DFT results

r²SCAN gives NbNi$_3$Au$_2$ (Cmmm, No. 65) an E above hull of 94 meV atom⁻¹, an E$_{coh}$ of 4.63 eV atom⁻¹, a DOS at the Fermi level of 0.57 per eV per atom, a bare linear specific-heat coefficient γ$_b$ of 7.98 mJ/(mol K²), a volumetric mass density of 13.21 g/cc and a formation enthalpy with spin-orbit coupling of -0.119 eV atom⁻¹.